DFT results

monoclinic MgZr3N [C2/m, monoclinic] by r2SCAN -> intraband plasma frequency 2.11 eV, root mean square (RMS) electron velocity on the Fermi surface 2.36 ×10⁵ m/s, product of resistivity and mean free path 28.6 ×10⁻¹⁶ Ω m², minimum unscreened plasma frequency 1.81 eV, highest plasma frequency ω_p in any direction 2.47 eV, resistivity–mean free path product along the best axis 22.7 ×10⁻¹⁶ Ω m²
tetragonal CaY2Rh3 [P4/mmm, tetragonal] by r2SCAN -> intraband plasma frequency 5.51 eV, root mean square (RMS) electron velocity on the Fermi surface 7.97 ×10⁵ m/s, product of resistivity and mean free path 13.5 ×10⁻¹⁶ Ω m², minimum unscreened plasma frequency 5.42 eV, highest plasma frequency ω_p in any direction 5.67 eV, resistivity–mean free path product along the best axis 13.3 ×10⁻¹⁶ Ω m²
tetragonal La2ZrAu3Al4 [P-4m2, tetragonal] by r2SCAN -> intraband plasma frequency 3.03 eV, root mean square (RMS) electron velocity on the Fermi surface 3.77 ×10⁵ m/s, product of resistivity and mean free path 22.5 ×10⁻¹⁶ Ω m², minimum unscreened plasma frequency 1.45 eV, highest plasma frequency ω_p in any direction 3.57 eV, resistivity–mean free path product along the best axis 16.7 ×10⁻¹⁶ Ω m²
hexagonal LaNi2Si [P63/mmc, hexagonal] by r2SCAN -> intraband plasma frequency 4.52 eV, root mean square (RMS) electron velocity on the Fermi surface 4.88 ×10⁵ m/s, product of resistivity and mean free path 12.8 ×10⁻¹⁶ Ω m², minimum unscreened plasma frequency 2.66 eV, highest plasma frequency ω_p in any direction 5.21 eV, resistivity–mean free path product along the best axis 9.69 ×10⁻¹⁶ Ω m²